Simulation summary

GeSe2Zn (P3m1)
functional: r2SCAN+SOC
undoped Seebeck coefficient (a, 600 K): -557 μV/K
undoped Seebeck coefficient (a, 900 K): -367 μV/K
undoped Seebeck coefficient (c, 600 K): 636 μV/K
undoped Seebeck coefficient (c, 900 K): 181 μV/K

CuIn3P2S2 (P-4m2)
functional: r2SCAN+SOC
remark: The undoped crystal's own electrons and holes change the coefficient by 10 μV/K or more up to 10¹⁸ per cm³ at 300 K, up to 10¹⁹ at 600 K and up to 10²⁰ at 900 K, and the second set's often at heavier doping and lower temperature too. Those values, of which some even have their sign reversed, hang on the gap, and on giving electrons and holes the same relaxation time. r2SCAN usually makes a gap too narrow. HSE06 gives these bands a gap of 1.02 eV
undoped Seebeck coefficient (300 K): -386 μV/K
undoped Seebeck coefficient (600 K): -196 μV/K
undoped Seebeck coefficient (900 K): -146 μV/K

Si2Se (Cmcm)
functional: HSE06+SOC
undoped Seebeck coefficient (300 K): -36 μV/K
undoped Seebeck coefficient (600 K): -36 μV/K
undoped Seebeck coefficient (900 K): -37 μV/K

ordered AlSb0.125As0.875 (F-43m)
functional: r2SCAN+SOC
undoped Seebeck coefficient (600 K): -306 μV/K
undoped Seebeck coefficient (900 K): -196 μV/K

TbCuPb (P63mc)
functional: HSE06
undoped Seebeck coefficient (a, 300 K): -10 μV/K
undoped Seebeck coefficient (a, 600 K): -19 μV/K
undoped Seebeck coefficient (a, 900 K): -25 μV/K
undoped Seebeck coefficient (c, 300 K): -13 μV/K
undoped Seebeck coefficient (c, 600 K): -24 μV/K
undoped Seebeck coefficient (c, 900 K): -33 μV/K

CuSnIrS4 (Imma)
functional: r2SCAN+SOC
remark: The undoped crystal's own electrons and holes change the coefficient by 10 μV/K or more up to 10¹⁹ per cm³ at 900 K, and the second set's often at heavier doping and lower temperature too. Those values hang on the gap, and on giving electrons and holes the same relaxation time. r2SCAN usually makes a gap too narrow. HSE06 gives these bands a gap of 1.54 eV
undoped Seebeck coefficient (a, 600 K): -740 μV/K
undoped Seebeck coefficient (a, 900 K): -542 μV/K
undoped Seebeck coefficient (b, 600 K): 171 μV/K
undoped Seebeck coefficient (b, 900 K): -34 μV/K
undoped Seebeck coefficient (c, 600 K): -663 μV/K
undoped Seebeck coefficient (c, 900 K): -506 μV/K

Sc2Se2Te (Immm)
functional: r2SCAN+SOC
remark: The undoped crystal's own electrons and holes change the coefficient by 10 μV/K or more up to 10¹⁸ per cm³ at 900 K, and the second set's often at heavier doping and lower temperature too. Those values hang on the gap, and on giving electrons and holes the same relaxation time. r2SCAN usually makes a gap too narrow. HSE06 gives these bands a gap of 1.16 eV
undoped Seebeck coefficient (a, 600 K): 421 μV/K
undoped Seebeck coefficient (a, 900 K): 233 μV/K
undoped Seebeck coefficient (b, 600 K): -80 μV/K
undoped Seebeck coefficient (b, 900 K): -136 μV/K
undoped Seebeck coefficient (c, 600 K): 45 μV/K
undoped Seebeck coefficient (c, 900 K): 78 μV/K

As2K2Pd (Cmcm)
functional: HSE06+SOC
undoped Seebeck coefficient (a, 900 K): -666 μV/K
undoped Seebeck coefficient (b, 900 K): 135 μV/K
undoped Seebeck coefficient (c, 900 K): 824 μV/K

BaMgBiF (P4/nmm)
functional: r2SCAN+SOC
remark: The undoped crystal's own electrons and holes change the coefficient by 10 μV/K or more up to 10¹⁸ per cm³ at 900 K, and the second set's often at heavier doping and lower temperature too. Those values hang on the gap, and on giving electrons and holes the same relaxation time. r2SCAN usually makes a gap too narrow. HSE06 gives these bands a gap of 0.90 eV
undoped Seebeck coefficient (a, 600 K): -5 μV/K
undoped Seebeck coefficient (a, 900 K): -16 μV/K
undoped Seebeck coefficient (c, 600 K): -860 μV/K
undoped Seebeck coefficient (c, 900 K): -674 μV/K

O6Pt3Zn (Cmmm)
functional: HSE06+SOC
undoped Seebeck coefficient (600 K): 356 μV/K
undoped Seebeck coefficient (900 K): 339 μV/K

CrN3Sr3 (P6_3/m)
functional: HSE06+SOC
undoped Seebeck coefficient (a, 300 K): -13 μV/K
undoped Seebeck coefficient (a, 600 K): -25 μV/K
undoped Seebeck coefficient (a, 900 K): -37 μV/K
undoped Seebeck coefficient (c, 300 K): -6 μV/K
undoped Seebeck coefficient (c, 600 K): -9 μV/K
undoped Seebeck coefficient (c, 900 K): -10 μV/K

GeIn2N4Zn (I-42m)
functional: HSE06+SOC
undoped Seebeck coefficient (900 K): -623 μV/K